According to r2SCAN+D3(BJ), TaSn2Se6 (C2/m) has a unit cell volume of 465.4 Å³, a number of atoms in the cell of 18 and a volume per atom of 25.85 Å³. According to DFT (PBE), Sn2Si3C4Ge (P1) has a unit cell volume of 143.6 Å³ and a number of formula units Z of 1. At the BEEF-vdW level, Pd3S (Cmcm) shows a unit cell volume of 263.0 Å³ and a number of formula units Z of 4. According to hybrid DFT (HSE06), Ag2HgSnS2Te2 (Fmm2) has a unit cell volume of 938.2 Å³, a number of formula units Z of 4 and a volume per atom of 29.32 Å³. According to DFT (r2SCAN), CaCO3 (P21/m) has a unit cell volume (Z = 2) of 116.0 Å³ and a volume per atom of 11.60 Å³. At the DFT (r2SCAN) level, RbCuS (P63/mmc) shows a unit cell volume (6 atoms) of 139.7 Å³. At the DFT (r2SCAN) level, bcc Au shows a unit cell volume of 35.85 Å³, a number of atoms in the cell of 2 and a volume per atom of 17.92 Å³. At the DFT (PBEsol) level, WHfCN (R3m) shows a unit cell volume (hexagonal axes, Z = 3) of 130.7 Å³. According to SevenNet-0 (machine-learned potential), Sr3InO (Pm-3m) has a unit cell volume (Z = 1) of 141.7 Å³ and a volume per atom of 28.33 Å³. According to DFT (r2SCAN), LiFeH2 (P4/mmm) has a unit cell volume (Z = 1) of 31.04 Å³. According to PET-OMat-S (machine-learned potential), Mg2Zn5Se2Te5 (R3m) has a unit cell volume (hexagonal axes) of 1218 Å³, a number of atoms in the cell of 42 and a volume per atom of 28.99 Å³. At the r2SCAN+rVV10 level, CaCuGa (Pnma) shows a unit cell volume (Z = 4) of 228.7 Å³. According to DFT (PBEsol), Ga4Al2PSb5 (P3m1) has a unit cell volume (12 atoms) of 326.6 Å³. According to r2SCAN+rVV10, ZnMn2SiS5 (P21) has a unit cell volume of 757.4 Å³ and a number of formula units Z of 4. At the r2SCAN+rVV10 level, Hg3Al2Se6 (R3) shows a unit cell volume (hexagonal axes) of 895.6 Å³ and a number of formula units Z of 3. According to DFT (r2SCAN), Sc5NiAg4 (P4/mmm) has a unit cell volume (10 atoms) of 190.5 Å³. At the DFT (r2SCAN) level, UFeAl (Amm2) shows a unit cell volume of 312.3 Å³, a number of atoms in the cell of 18 and a volume per atom of 17.35 Å³. At the WC level, SbGaS3 (R3c) shows a unit cell volume (hexagonal axes, 30 atoms) of 657.6 Å³. At the PET-OMat-S (machine-learned potential) level, MgZn3S4 (Pmm2) shows a unit cell volume of 167.3 Å³ and a number of formula units Z of 1. According to DFT (r2SCAN), CaNi2In2 (C2/m) has a unit cell volume of 200.4 Å³, a number of formula units Z of 2 and a volume per atom of 20.04 Å³. According to DFT (PBEsol), OsFeP2 (Pmc21) has a unit cell volume of 97.65 Å³ and a number of atoms in the cell of 8. At the DFT (r2SCAN) level, InScY4Sb6 (Cm) shows a unit cell volume of 854.3 Å³, a number of formula units Z of 2 and a volume per atom of 35.60 Å³. At the r2SCAN+rVV10 level, B2AsP (Pna21) shows a unit cell volume of 201.0 Å³ and a number of formula units Z of 4. According to PBE+U, Mn2NiVO6 (P21/m) has a unit cell volume (Z = 2) of 204.2 Å³. According to r2SCAN+rVV10, half-Heusler YNiSb has a unit cell volume of 250.8 Å³ and a number of formula units Z of 4. According to PET-OMAD-S+D3(BJ) (machine-learned potential), BiSbSe2Te (R3m) has a unit cell volume (hexagonal axes) of 406.6 Å³ and a number of atoms in the cell of 15. At the DFT (r2SCAN) level, Hg4Se2STe (Pm) shows a unit cell volume of 240.7 Å³, a number of atoms in the cell of 8 and a volume per atom of 30.09 Å³. According to DFT (PBEsol), ScNi4Si (Cmmm) has a unit cell volume of 148.6 Å³, a number of atoms in the cell of 12 and a volume per atom of 12.38 Å³. At the BLYP level, MgZrIrTl (F-43m) shows a unit cell volume (Z = 4) of 313.9 Å³. According to r2SCAN+rVV10, MgSeO3 (Pnma) has a unit cell volume (20 atoms) of 224.4 Å³. According to DFT (r2SCAN), Ba2SrFe2PbO9 (P-3m1) has a unit cell volume of 195.6 Å³ and a number of formula units Z of 1. According to DFT (r2SCAN), HfZrIn2 (P4/mmm) has a unit cell volume (4 atoms) of 86.56 Å³.